Simulation summary

Compound & Space group & Functional & Result \\
\hline
Sb$_{2}$Sn$_{2}$O$_{7}$ & No. 227 & SevenNet-0 (machine-learned potential) & unit cell volume (Z = 8) 1199 Å³ \\
MnCo$_{3}$B$_{2}$ & No. 42 & r²SCAN & unit cell volume 212.9 Å³; number of formula units Z 4 \\
ordered RbMg$_{1.5}$Hg$_{0.5}$F$_{6}$ & No. 166 & r²SCAN & unit cell volume (hexagonal axes, 54 atoms) 843.5 Å³ \\
CsSr$_{2}$TaO$_{5}$ & No. 71 & r²SCAN & unit cell volume (Z = 2) 296.8 Å³ \\
Na$_{5}$InO$_{4}$ & No. 10 & r²SCAN & unit cell volume 128.9 Å³; number of formula units Z 1 \\
Co$_{5}$Al & No. 123 & GGA-PBEsol & unit cell volume 65.24 Å³; number of atoms in the cell 6 \\
CdAsP & P41212 & HSE & unit cell volume (Z = 8) 614.4 Å³ \\
r-BN & R3m & optB86b-vdW & unit cell volume (hexagonal axes, Z = 3) 52.88 Å³ \\
CuGaAl & No. 129 & optB86b-vdW & unit cell volume 96.19 Å³; number of atoms in the cell 6 \\
Cd$_{3}$B$_{2}$Pb$_{3}$C$_{2}$ & No. 187 & GGA-PBE & unit cell volume (10 atoms) 198.0 Å³; volume per atom 19.80 Å³ \\
AlGeP & R3m & r²SCAN & unit cell volume (hexagonal axes, 18 atoms) 383.9 Å³ \\
ZrNbRu$_{2}$Si$_{2}$ & No. 6 & SCAN & unit cell volume 272.3 Å³; number of atoms in the cell 18 \\
PbZn$_{3}$S$_{2}$Se$_{2}$ & No. 25 & DFT-LDA & unit cell volume 186.0 Å³; number of atoms in the cell 8; volume per atom 23.25 Å³ \\
Mg$_{3}$Ir$_{4}$Sn & No. 47 & r²SCAN & unit cell volume 122.0 Å³; number of formula units Z 1 \\
CuGa$_{2}$AsS$_{2}$ & No. 119 & r²SCAN & unit cell volume 239.5 Å³; number of atoms in the cell 12 \\
SrSmO(BO$_{3}$) & No. 155 & r²SCAN & unit cell volume (hexagonal axes) 878.8 Å³; number of formula units Z 9 \\